Computed values

We ran HSE06 with spin–orbit coupling on CaGaGe (P63/mmc) and found that its ratio of electrical conductivity to relaxation time at 600 K without doping is 110 ×10¹⁸ per Ω m s and its ratio of electrical conductivity to relaxation time at 900 K without doping is 110 ×10¹⁸ per Ω m s.
When LiCa3SbO6 (R-3c) is calculated with r²SCAN, the ΔE_f is -2.66 eV atom⁻¹.
When La4Al3FeC4N4 (I-42m) is calculated with MACE-MPA-0 (machine-learned potential), the θ_D from elastic constants is 433.6 K.
We ran r2SCAN+U on Ba2PdPuO6 (R-3) and found that its E_hull is 9 meV/atom and its volumetric mass density is 8.10 g cm⁻³.
We ran vdW-DF2 on Rb2CdF4 (I4/mmm) and found that its computed bandgap is 3.80 eV.
We ran r²SCAN on Na2Ti3O7 (P21/m) and found that its one-dimensional rms displacement of Na atoms at 0 K is 0.077 Å, its one-dimensional rms displacement of Ti atoms at 0 K is 0.039 Å and its one-dimensional rms displacement of O atoms at 0 K is 0.058 Å.
We ran r²SCAN on Li2PtO3 (C2/m) and found that its E_hull is 0.0 meV/atom, its cohesion energy is 4.39 eV atom⁻¹, its volumetric mass density is 7.67 g cm⁻³ and its formation energy with SOC is -1.510 eV atom⁻¹.
When La8GeP5 (I-4) is calculated with r2SCAN+rVV10, the lanthanum 5d occupation number per atom is 2.1, the lanthanum 4f occupation number per atom is 0.2, the lanthanum 4f band centre (filled states only, Fermi level at zero) is -1.87 eV, the germanium 4s occupation number per atom is 1.3, the germanium 4s band centre (filled states only, Fermi level at zero) is -7.85 eV and the germanium 4p occupation number per atom is 2.9.